DFT (PBEsol) run on AgKSe (P4/nmm, tetragonal) finished: volume of the conventional unit cell (6 atoms) = 150.5 Å³
DFT (PBEsol) run on cubic perovskite HfO3Pb finished: volume of the conventional unit cell (5 atoms) = 69.28 Å³